formula  symmetry  method  remark  result
Fe8HfSi4  Immm, no. 71  DFT-r2SCAN  -  volume of the unit cell (26 atoms) 323.4 Å³
Cs3NaSe  Pm-3m  PET-MAD-S 1.6 (machine-learned potential)  -  volume of the unit cell (5 atoms) 353.4 Å³
Pd5CoSb3  Amm2, no. 38  DFT-r2SCAN  -  volume of the unit cell (Z = 2) 307.6 Å³
hcp K  -  DFT-PBEsol  doubtful  volume of the unit cell 142.1 Å³; number of atoms in the cell 2
MAX-phase GaTa2C  -  DFT-PBEsol  -  volume of the unit cell 111.8 Å³; number of formula units Z 2; volume per atom 13.98 Å³
ZrO2  P42/nmc, no. 137  DFT-r2SCAN  -  volume of the unit cell 67.80 Å³; number of formula units Z 2
TaNi4IrCuTe2  C2/m  DFT-r2SCAN  -  volume of the unit cell 565.9 Å³; number of atoms in the cell 36
MoTi3Si2Ge2  Pmm2  DFT-PBE  -  volume of the unit cell 125.3 Å³; number of atoms in the cell 8
HgSO4  Pmn21, no. 31  DFT-PBE  -  volume of the unit cell (12 atoms) 165.1 Å³
Ta2Se3  P21/m, no. 11  DFT-r2SCAN  -  volume of the unit cell 203.5 Å³; number of formula units Z 2
Ga4InAsP4  Imm2, no. 44  DFT-HSE06  -  volume of the unit cell 437.4 Å³; number of atoms in the cell 20
cubic K3Sb  -  r²SCAN+rVV10  -  volume of the unit cell (16 atoms) 589.0 Å³
Sr2ScSbO6  I4/m  MACE-MPA-0 (machine-learned potential)  -  volume of the unit cell (20 atoms) 268.5 Å³; volume per atom 13.43 Å³
MnTl2S6  R-3, no. 148  DFT-r2SCAN  -  volume of the unit cell (hexagonal axes) 600.2 Å³; number of formula units Z 3
BiSnIn  F-43m, no. 216  DFT-PBEsol  -  volume of the unit cell (Z = 4) 389.1 Å³
Ag3Ca3As2P  P-62m, no. 189  DFT-PBEsol  -  volume of the unit cell (9 atoms) 181.3 Å³
AsSb3Se4Te2  R3m, no. 160  r²SCAN+rVV10  -  volume of the unit cell (hexagonal axes) 831.0 Å³; number of atoms in the cell 30
IrLaRbO6  F-43m, no. 216  DFT-PBE  -  volume of the unit cell (36 atoms) 626.8 Å³; volume per atom 17.41 Å³
berthierite (FeSb2S4)  Pnma, no. 62  DFT-HSE06  -  volume of the unit cell (Z = 4) 644.8 Å³
ZnCaAsI  R3m, no. 160  DFT-PBE  -  volume of the unit cell (hexagonal axes) 377.6 Å³; number of formula units Z 3
NiTi7  I4/mmm, no. 139  DFT-r2SCAN  -  volume of the unit cell 257.3 Å³; number of atoms in the cell 16
Sn3GaHf5  P63/mcm, no. 193  DFT-PBEsol  -  volume of the unit cell 363.4 Å³; number of formula units Z 2
AlMoCrV3  I4/mmm, no. 139  DFT-PBEsol  -  volume of the unit cell 321.1 Å³; number of formula units Z 4
Pb2BeS3  Immm, no. 71  MACE-MPA-0 (machine-learned potential)  -  volume of the unit cell 261.7 Å³; number of formula units Z 2